Computed values

trigonal NaIO₄ in No. 152 / DFT-PBE / volume of the conventional unit cell: 423.5 Å³ / number of atoms in the cell: 18
hexagonal In₂Sn in No. 194 / r²SCAN+SOC / unit cell volume: 161.4 Å³ / number of atoms in the cell: 6
tetragonal HfV₂Ga₄ in No. 139 / DFT-r2SCAN / unit cell volume: 214.6 Å³ / number of atoms in the cell: 14
rhombohedral Pb₂ScNbO₆ in No. 146 / DFT-HSE06 / unit-cell volume (hexagonal axes, 30 atoms): 409.5 Å³ / volume per atom: 13.65 Å³
monoclinic C₇H₁₅BrN₂O in No. 4 / r²SCAN+rVV10 / unit-cell volume (52 atoms): 502.3 Å³ / volume per atom: 9.660 Å³
TiMn4ZnGa2 in I41/amd / DFT-PBEsol / cell volume V (32 atoms): 400.3 Å³
tetragonal RbCaF₃ in No. 127 / DFT-HSE06 / cell volume V: 178.6 Å³ / number of formula units Z: 2 / volume per atom: 17.86 Å³
monoclinic ordered Cd₀.₇₅Zn₀.₂₅Se in No. 7 / DFT-PBEsol / volume of the conventional unit cell: 426.6 Å³ / number of atoms in the cell: 16
LaAl4 in Imma / DFT-r2SCAN / cell volume (20 atoms): 417.4 Å³
trigonal In₂Al₄PSb₅ in No. 156 / r²SCAN+D4 / conventional cell volume: 352.8 Å³ / number of atoms in the cell: 12
monoclinic AcCBr in No. 12 / r²SCAN+D4 / unit cell volume: 328.1 Å³ / number of atoms in the cell: 12 / volume per atom: 27.34 Å³
Co2NiRhAg4Cu8 in P4mm / PET-OMat-S (machine-learned potential) / unit-cell volume (16 atoms): 213.3 Å³